Within r²SCAN, monoclinic ordered MgS0.75Te0.25 (space group Cm) is found to have a crystal density of 2.649 g/cm^3, a mean nearest-neighbour distance of 2.495 Å, an a-axis length of 15.18 Å, a lattice constant b of 4.170 Å, a cell length c of 7.186 Å and a β (conventional cell) of 117.8 °.

Within r²SCAN, YSn2 (space group Cmcm) is found to have a crystal density of 6.85 g/cm^3, an energy relative to competing phases of -20 meV/atom, an atomization energy per atom of 4.19 eV per atom and a total density of states (TDOS) at E_F of 0.39 per eV per atom.

orthorhombic AlFe14Mn (space group Cmmm) was studied in r²SCAN, where its crystal density equals 7.50 g/cm^3.

Within r²SCAN, orthorhombic SnTiS4 (space group P2221) ((2+2) SL) is found to have a crystal density of 3.028 g/cm^3, a mean nearest-neighbour distance of 2.319 Å, an a-axis length of 5.667 Å, a lattice constant b of 10.11 Å, a cell length c of 5.645 Å and an average distance between Sn and its 4 nearest neighbours of 2.408 Å.

Within r²SCAN, Ca3WInAs5 (space group P63/m) is found to have a crystal density of 5.19 g/cm^3, an energy relative to competing phases of 271 meV/atom, an atomization energy per atom of 3.70 eV per atom and a total density of states (TDOS) at E_F of 0.34 per eV per atom.

Within r²SCAN, Cs3YBiSb (space group Pmmm) is found to have a crystal density of 4.22 g/cm^3, an energy relative to competing phases of 316 meV/atom, an atomization energy per atom of 2.31 eV per atom and a total density of states (TDOS) at E_F of 0.56 per eV per atom.

Within r²SCAN, trigonal ordered Be3As0.5P1.5 (space group P-3m1) is found to have a crystal density of 2.66 g/cm^3, an energy relative to competing phases of 80 meV/atom and an atomization energy per atom of 3.80 eV per atom.

Within r2SCAN+U+rVV10, monoclinic ScNi2NaO6 (space group Cc) is found to have a crystal density of 3.87 g/cm^3.

tetragonal FeSi3 (space group P4/nmm) was studied in r²SCAN, where its crystal density equals 4.25 g/cm^3, its energy relative to competing phases equals 168 meV/atom, its atomization energy per atom equals 4.71 eV per atom and its total density of states (TDOS) at E_F equals 0.48 per eV per atom.

Ti2Ni-type PdMg2 was studied in r²SCAN, where its crystal density equals 4.77 g/cm^3, its energy relative to competing phases equals -4 meV/atom, its atomization energy per atom equals 3.04 eV per atom and its total density of states (TDOS) at E_F equals 0.37 per eV per atom.

amorphous ZrAlSiHfOx (Zr:Al:Si:Hf = 63:22:8:7) was studied in r2SCAN+rVV10 (remark: a learned potential made the glass), where its volumetric mass density equals 5.13 g/cm^3.

Cs4Ag2VPS8 (space group P1) was studied in r²SCAN, where its crystal density equals 3.53 g/cm^3, its energy relative to competing phases equals 10 meV/atom and its atomization energy per atom equals 3.54 eV per atom.

amorphous TaAlLaOx (Ta:Al:La = 63:24:13) was studied in r2SCAN+rVV10 (remark: a learned potential made the glass), where its volumetric mass density equals 6.72 g/cm^3.

In the lab, CsCN (cubic, Pm-3m) shows a density of 3.34 g/cm³ (298 K). rhombohedral caesium cyanide (space group R3m) was studied in r²SCAN, where its crystal density equals 3.46 g/cm^3, its energy relative to competing phases equals 89 meV/atom and its atomization energy per atom equals 4.74 eV per atom.

Within r²SCAN, tetragonal Cu2Ga2Sr3O5Se2 (space group I4/mmm) is found to have a crystal density of 6.061 g/cm^3, a mean nearest-neighbour distance of 2.237 Å, an a-axis length of 3.919 Å, a cell length c of 27.38 Å and a Ga-site bond length averaged over the 5 nearest neighbours of 1.957 Å.

Within r²SCAN, tetragonal Fe4Ge (space group I4/m) is found to have a crystal density of 8.08 g/cm^3, an energy relative to competing phases of 35 meV/atom and a total density of states (TDOS) at E_F of 0.55 per eV per atom.